formula	symmetry	case	method	result
SrMgIn2	Pnma	-	DFT (r2SCAN)	hull distance 25 meV/atom; cohesive energy 2.52 eV atom⁻¹; D(E_F) 0.31 per eV per atom; unrenormalized Sommerfeld coefficient γ_0 2.92 mJ/(mol K²); density ρ 5.08 g/cm^3
manganese tetraboride (MnB4)	Immm	-	PBEsol+DMFT	Sommerfeld parameter γ 10.545 mJ/(mol K²)
Y2Rh3Ge	R-3m	-	PBEsol+DMFT	Sommerfeld parameter γ 7.908 mJ/(mol K²)
NiSn(PO4)2	P21/m	-	r2SCAN+U	S_vib at 50 K 10 J/(mol K); S_vib at 100 K 42 J/(mol K); S_vib at 200 K 119 J/(mol K); S_vib at 298 K 187 J/(mol K); S_vib at 600 K 347 J/(mol K); S_vib at 1000 K 486 J/(mol K)
TlCu3In6SiTe13	P1	-	r2SCAN+rVV10, harmonic	upper edge divided by lower edge of the lowest-frequency gap in the r2SCAN phonon spectrum (set to 1 without a gap) 1.07; ZPVE (r²SCAN) 21.3 meV/atom; vib. entropy (298 K, r2SCAN) 1094 J/(mol K)
Hf2Co3Ni	R-3m	-	DFT (r2SCAN)	hull distance 39 meV/atom; cohesive energy 5.58 eV atom⁻¹; D(E_F) 0.70 per eV per atom; unrenormalized Sommerfeld coefficient γ_0 9.84 mJ/(mol K²); density ρ 12.01 g/cm^3; formation energy E_f calculated with spin–orbit coupling (SOC) -0.321 eV atom⁻¹
Mo2GaC MAX phase	-	ε_[0001] = -1.6%, uniaxial	PBEsol+DMFT	Sommerfeld parameter γ 5.924 mJ/(mol K²)
SrFeRhSi2	I-4m2	-	DFT (r2SCAN)	hull distance 70 meV/atom; cohesive energy 4.85 eV atom⁻¹; D(E_F) 0.39 per eV per atom; unrenormalized Sommerfeld coefficient γ_0 4.55 mJ/(mol K²); density ρ 5.69 g/cm^3
Nb5Pt	Cmmm	-	DFT (r2SCAN)	hull distance 86 meV/atom; cohesive energy 6.55 eV atom⁻¹; D(E_F) 0.76 per eV per atom; unrenormalized Sommerfeld coefficient γ_0 10.80 mJ/(mol K²); density ρ 10.46 g/cm^3; formation energy E_f calculated with spin–orbit coupling (SOC) -0.248 eV atom⁻¹
Ti17Al12	I-43m	-	DFT (r2SCAN)	hull distance 23 meV/atom; cohesive energy 4.60 eV atom⁻¹; D(E_F) 0.48 per eV per atom; unrenormalized Sommerfeld coefficient γ_0 33.1 mJ/(mol K²); density ρ 3.92 g/cm^3
Ca3Ru	Cmcm	-	r2SCAN+rVV10	hull distance 149 meV/atom; cohesive energy 3.19 eV atom⁻¹; D(E_F) 0.56 per eV per atom; unrenormalized Sommerfeld coefficient γ_0 5.28 mJ/(mol K²); density ρ 3.15 g/cm^3
BaRh2Zn	Pmmn	-	DFT (r2SCAN)	hull distance 50 meV/atom; cohesive energy 3.90 eV atom⁻¹; D(E_F) 0.83 per eV per atom; unrenormalized Sommerfeld coefficient γ_0 7.80 mJ/(mol K²); density ρ 7.15 g/cm^3